At the PBEsol level, Ta2ReRu in Fm-3m, cubic shows a temperature coefficient of resistivity (TCR) due to electron-phonon scattering at room temperature of 0.36 % per K.